Task: estimate the r2SCAN result for Sr-åkermanite (distrontium magnesium disilicate) (space group P-421m, tetragonal).
Answer: cell volume (24 atoms) 331.4 Å³ and volume per atom 13.81 Å³

Task: estimate the PBE result for NbWHf2O8 (space group Immm, orthorhombic).
Answer: cell volume (Z = 2) 291.2 Å³

Q: What does r2SCAN give for HgP (space group C2/m)?
A: The cell volume is 198.5 Å³ and the number of formula units Z is 4.

Q: What does r2SCAN give for Sc2RhO5 (space group Cmcm, orthorhombic)?
A: The cell volume (32 atoms) is 407.7 Å³.

Q: What does r2SCAN give for VW4Si10 (space group I4/mmm, tetragonal)?
A: The cell volume is 397.5 Å³, the number of atoms in the cell is 30 and the volume per atom is 13.25 Å³.

Q: What does TPSS give for Mo4WRu (space group P4/mmm, tetragonal)?
A: The cell volume is 92.39 Å³ and the number of formula units Z is 1.

Task: estimate the r2SCAN result for La7Mg (space group Fm-3m, cubic).
Answer: cell volume (Z = 4) 1120 Å³ and volume per atom 34.99 Å³

Q: What does r2SCAN give for Nb3Re2 (space group P4/mmm, tetragonal)?
A: The cell volume (Z = 2) is 165.9 Å³.

Task: estimate the PBEsol result for Ta2NbP3 (space group P-62m).
Answer: cell volume (Z = 1) 93.24 Å³

Q: What does HSE06 give for Rh(NO3)3 (space group R-3c)?
A: The cell volume (hexagonal axes) is 1193 Å³, the number of atoms in the cell is 78 and the volume per atom is 15.30 Å³.

Q: What does Tersoff (force field) give for diamond cubic elemental silicon (space group Fd-3m, cubic)?
A: The cell volume is 160.3 Å³ and the number of atoms in the cell is 8.

Task: estimate the EAM (force field) result for FePt2Ni6 (space group C2/m, monoclinic).
Answer: cell volume 207.6 Å³ and number of atoms in the cell 18

Q: What does PBE give for C15 YFe2?
A: The cell volume (24 atoms) is 384.8 Å³ and the volume per atom is 16.03 Å³.

Q: What does PBE give for ScBiO3 (space group R3c, rhombohedral)?
A: The cell volume (hexagonal axes) is 423.5 Å³, the number of atoms in the cell is 30 and the volume per atom is 14.12 Å³.

Q: What does r2SCAN give for Ta4Rh3 (space group P6/mmm, hexagonal)?
A: The cell volume (Z = 1) is 113.1 Å³ and the volume per atom is 16.16 Å³.

Task: estimate the r2SCAN result for sodium cuprate(III) (NaCuO2) (space group Cmcm, orthorhombic).
Answer: cell volume (16 atoms) 183.2 Å³

Q: What does PBEsol give for Fr2CaZnI6 (space group P-3m1, trigonal)?
A: The cell volume is 411.8 Å³, the number of formula units Z is 1 and the volume per atom is 41.18 Å³.

Task: estimate the r2SCAN result for CsRbPtC2 (space group P3m1, trigonal).
Answer: cell volume (5 atoms) 139.4 Å³

Task: estimate the r2SCAN result for In5Sb3Te3 (space group Pmm2, orthorhombic).
Answer: cell volume 403.8 Å³, number of formula units Z 1 and volume per atom 36.71 Å³

Q: What does r2SCAN give for PbGe2SSe2 (space group P-3m1, trigonal)?
A: The cell volume (6 atoms) is 141.1 Å³ and the volume per atom is 23.52 Å³.

Task: estimate the HSE06 result for CaLi (space group Pm-3m, cubic).
Answer: cell volume 64.88 Å³ and number of formula units Z 1

Q: What does r2SCAN give for K2TaVO6 (space group P4/mmm)?
A: The cell volume is 118.7 Å³, the number of formula units Z is 1 and the volume per atom is 11.87 Å³.

Q: What does HSE03 give for B4NAs3 (space group Pmm2, orthorhombic)?
A: The cell volume (Z = 1) is 91.83 Å³ and the volume per atom is 11.48 Å³.

Task: estimate the PBEsol result for Zr2Ti3RuN6 (space group C2/m).
Answer: cell volume 245.6 Å³ and number of formula units Z 2